| compound | space group | theory | result |
|---|---|---|---|
| TlCu2InCl6 | R-3 | PET-OMat-S (machine-learned potential) | conventional cell volume (hexagonal axes) 861.7 Å³; number of formula units Z 3 |
| PdAuIn₂ | P3̄m1, trigonal | PET-OMat-S (machine-learned potential) | conventional cell volume (4 atoms) 88.81 Å³ |
| Nb₅Mo₃ | P4/mmm, tetragonal | LDA | conventional cell volume 131.6 Å³; number of formula units Z 1; volume per atom 16.45 Å³ |
| Ca₂CeThN₄ | P2/m, monoclinic | r2SCAN | conventional cell volume 130.2 Å³; number of atoms in the cell 8; volume per atom 16.27 Å³ |
| Zr₆TcSb₂ | P6̄2m, hexagonal | PBEsol | conventional cell volume (9 atoms) 190.0 Å³ |
| 1H-CaAlSi | - | PBEsol | conventional cell volume 65.26 Å³; number of formula units Z 1 |
| SrCa₂TeO₆ | R3̄, rhombohedral | MACE-MPA-0+D3(BJ) (machine-learned potential) | conventional cell volume (hexagonal axes, 30 atoms) 431.1 Å³; volume per atom 14.37 Å³ |
| K4CO4 | I-4 | r2SCAN | conventional cell volume 291.6 Å³; number of formula units Z 2; volume per atom 16.20 Å³ |
| ordered Cs₁.₅K₀.₅AuBi | Pm, monoclinic | Hartree-Fock | conventional cell volume 397.1 Å³; number of atoms in the cell 8 |
| CsSrRu₄As₄ | P4/mmm, tetragonal | r2SCAN | conventional cell volume (Z = 1) 222.0 Å³; volume per atom 22.20 Å³ |
| Ni7Sb | P-6m2 | PBEsol | conventional cell volume 91.38 Å³; number of formula units Z 1 |
| BaSiN₂ | I4̄2d, tetragonal | MACE-MPA-0 (machine-learned potential) | conventional cell volume 234.4 Å³; number of formula units Z 4 |